Experiment gives Mo2N (phase not stated) a work function of 5.33 eV. At the r²SCAN level, the (001) surface of β-dimolybdenum nitride (top layer Mo, then N) shows a workfunction of 3.7 eV.

At the LDA level, the (112̄0) surface of NiAs-type aluminum phosphide (t_film = 5.4 Å) shows a workfunction of 5.6 eV.